Computed values

compound; symmetry; method; remark; result
trigonal Li2F (lithium fluoride); P-3m1; DFT (r2SCAN); doubtful; "resistivity from phonons at 300 K (along c) 133.9 μΩ cm; electron-phonon coupling constant λ 0.183"
hexagonal LiPd intermetallic; P-6m2; DFT (r2SCAN); -; "resistivity from phonons at 300 K (along c) 9.576 μΩ cm; electrons' mean free path at 300 K 40.98 nm"